First-principles data

Task: estimate the r²SCAN result for Ga2Al2N3As (Pmm2).
Answer: volume of the conventional unit cell 106.0 Å³, number of atoms in the cell 8 and volume per atom 13.25 Å³

Q: What does vdW-DF-cx give for rhombohedral germanium(II) selenide?
A: The unit cell volume (hexagonal axes) is 133.9 Å³ and the number of formula units Z is 3.

Task: estimate the HSE06 result for ScTaCo₂Bi₂ (Pmn2₁, orthorhombic).
Answer: unit cell volume (Z = 2) 223.7 Å³

Q: What does OFR2 give for Ta2Ir5RuSi4 (I4/mmm)?
A: The unit-cell volume is 329.6 Å³, the number of formula units Z is 2 and the volume per atom is 13.73 Å³.